formula	symmetry	theory	result
UPb2TeO8	P21/c	DFT (r2SCAN)	hole polaron coupling constant (Froehlich alpha) 3.40; stabilisation energy of the hole polaron 171 meV; polaron effective mass mp* (holes) 3.2 m₀; averaged LO-phonon energy ELO 48 meV
Ag3VS4	Pmn21	DFT (r2SCAN)	hole polaron coupling constant (Froehlich alpha) 0.545; stabilisation energy of the hole polaron 15 meV; polaron effective mass mp* (holes) 0.84 m₀; averaged LO-phonon energy ELO 27 meV
arsenopyrite-type FeAsTe	-	DFT (r2SCAN)	hole polaron coupling constant (Froehlich alpha) 0.297; stabilisation energy of the hole polaron 12 meV; polaron effective mass mp* (holes) 1.3 m₀; averaged LO-phonon energy ELO 39 meV
GeNb2O6	Cc	DFT (r2SCAN)	hole polaron coupling constant (Froehlich alpha) 3.14; stabilisation energy of the hole polaron 258 meV; averaged LO-phonon energy ELO 79 meV
Sn2ZnBaF8	P-1	r2SCAN+rVV10 and r2SCAN	hole polaron coupling constant (Froehlich alpha) 10.4; averaged LO-phonon energy ELO 35 meV
Ba2GeS4	P21/m	r2SCAN+rVV10 and r2SCAN	hole polaron coupling constant (Froehlich alpha) 3.32; stabilisation energy of the hole polaron 85 meV; averaged LO-phonon energy ELO 23 meV
La3SbO3	C2/m	DFT (r2SCAN)	hole polaron coupling constant (Froehlich alpha) 1.60; stabilisation energy of the hole polaron 67 meV; polaron effective mass mp* (holes) 0.71 m₀; averaged LO-phonon energy ELO 40 meV
V2PbO6	C2/m	r2SCAN+rVV10 and r2SCAN	hole polaron coupling constant (Froehlich alpha) 5.65; averaged LO-phonon energy ELO 52 meV